In the lab, unstrained CaIn2O4 (Pnma) shows a band gap of 3.2 eV (powder, approximate, RuO2-loaded photocatalyst). We ran DD-RSH-CAM on calcium indium oxide (Fd-3m) ((001) biaxial strain, ε = -1.2%) and found that its theoretical smallest direct gap is 4.995 eV.
When C4H4N6S2 (C2/c) (at 2 GPa) is calculated with HSE06+D3(BJ), the theoretical smallest direct gap is 4.867 eV.